## InSb2S4Cl (C2/m, No. 12), indium vacancy (V_In), in the growth that favours it most
r2SCAN+rVV10 with HSE06 band edges results
remark: further charges may be stable
formation energy with the Fermi level at midgap: 1.46 eV

## YCu3Ga2 intermetallic (P6_3/mmc, No. 194), (10-10) slab, 10.6 Å film
GGA-PBEsol results
workfunction: 4.41 eV

## tantalum cobalt silicide Ta2CoSi2 (C2/m, No. 12)
r²SCAN results
mean Bader charge on tantalum atoms: 1.10 e
mean Bader charge on cobalt atoms: -0.87 e
mean Bader charge on silicon atoms: -0.67 e

## L10 NiFe, iron-site palladium (Pd_Fe), 6.25% Pd
GGA-PBEsol results
a-axis lattice constant: 2.483 angstrom
unit cell dimension c: 3.536 angstrom
average distance from the dopant site to its 12 nearest neighbors: 2.525 angstrom
relative change in volume per atom: 1.188 %

## CaIr3Sn2 intermetallic (P6/mmm, No. 191), 193Ir Mössbauer effect
r²SCAN results
Ir Mössbauer shift δ (w.r.t. Ir metal): -0.91 mm/s

## Ga5P4Sb (I-4m2, No. 119)
MACE-MPA-0 (machine-learned potential) results
lowest q = 0 optical phonon frequency ν_opt (minus sign if imaginary): 56.13 cm⁻¹

## ZnV3(P2O7)2 (P2_1/c, No. 14)
r2SCAN+U results
n(Zn 3d) per atom summed over filled states: 10
centroid of the occupied Zn 3d PDOS (E_VBM = 0): -7.65 eV
n(V 3d) per atom summed over filled states: 3.5
centroid of the occupied V 3d PDOS (E_VBM = 0): -1.05 eV
n(P 3p) per atom summed over filled states: 1.0
centroid of the occupied P 3p PDOS (E_VBM = 0): -8.08 eV

## Ag2HgCl2Br2 (C2, No. 5)
LDA results
remark: doubtful: it includes the strain energy of another functional's geometry
E_form: -0.55 eV per atom